Computed values

formula; symmetry; theory; result
La3ZnGa2; P4/mmm, #123; PBEsol; "mass density 6.777 g/cm3; avg. NN distance rNN 3.194 Å; length of lattice vector a 3.665 Å; unit-cell parameter c 11.34 Å; mean distance between the gallium site and the 14 closest atoms 3.425 Å"
UNiGe; Pnma; r²SCAN; "mass density 11.41 g/cm3; energy relative to competing phases -61 meV atom⁻¹; cohesive energy per atom 5.19 eV per atom; N(EF) 0.67 per eV per atom"